Formula; Space group; Functional; Remark; Total spin moment [μB per formula unit]
Hf4Fe3BaO12; #204; r2SCAN+U; -; 0.00
GdO4N; #113; hybrid DFT (HSE06); -; 0.00
MnMgO3 ilmenite; -; r2SCAN+U; -; 3.0
SrGeO4H2; I-42d; DFT (r2SCAN); -; 0.00
CsCoO2; I-42d; r2SCAN+U; -; 0.00
Ca4As2Se; #166; DFT (r2SCAN); -; 0.00
orthorhombic VCaO3; #62; r2SCAN+U; -; 0.00
Pd2P; #205; DFT (r2SCAN); -; 0.00
MnFeCo2Ni4; Pmm2; revTPSS; another spin order may be lower; 11.94
YS2; P21/c; DFT (r2SCAN); -; 0.00
Tl2CuCdF6; I4/mmm; DFT (r2SCAN); -; 0.00
CrTi2N3; #164; LDA (VWN); another spin order may be lower; 1.82
Ge2N; P1; DFT (r2SCAN); -; 0.00
VMnRbF6; #149; hybrid DFT (HSE06); another spin order may be lower; 7.00
SrCa3O4; R-3m; DFT (r2SCAN); -; 0.00
As2Se3; #2; r2SCAN+D4; -; 0.00
PtSnO4(CO2); P63mc; r2SCAN+rVV10; -; 0.00
AlSc3B5; #189; r2SCAN+rVV10; -; 0.00
CrAg3Li5O6; #185; PBE+U; another spin order may be lower; 2.00
ZrCuCsSe3; #63; DFT (r2SCAN); -; 0.00
Ti2TaMo2; R-3m; DFT (r2SCAN); -; 0.2
PrK2SbS4; #4; r2SCAN+rVV10; 4f moments left out; 0.00
IrLa3Ge3; #12; DFT (r2SCAN); -; 0.90
NpN; #186; hybrid DFT (HSE06); another spin order may be lower; 4.0
LaOs2; P63/mmc; r2SCANh; -; 0.34
bunsenite (NiO); -; DFT (r2SCAN); -; 0.00
Cr2VTi3N6; #12; DFT (r2SCAN); another spin order may be lower; 6.40
PtIrUSi2; #129; DFT (r2SCAN); -; 0.00
TiGa2ZnO6; #44; DFT (r2SCAN); -; 0.00
BeNaSb; #194; DFT (r2SCAN); -; 0.00
MgPb5; P4/mcc; DFT (r2SCAN); -; 0.00
C1b PtMnSb; -; DFT (LDA); -; 4.00